Computed values

compound; space group; functional; result
Pb4SnSe2Te3; Imm2; PET-OMAD-S (machine-learned potential); "unit cell volume 621.3 Å³; number of atoms in the cell 20; volume per atom 31.07 Å³"
rhombohedral lithium iridium tungsten oxide Li₂IrWO₆; R-3, #148; PET-OMat-S (machine-learned potential); "volume of the unit cell (hexagonal axes, 30 atoms) 312.9 Å³; volume per atom 10.43 Å³"
HfZr3Pd2; P4mm; vdW-DF-cx; "cell volume V 116.0 Å³; number of formula units Z 1"
body-centered tetragonal carbon; -; r2SCAN; unit cell volume (8 atoms) 47.52 Å³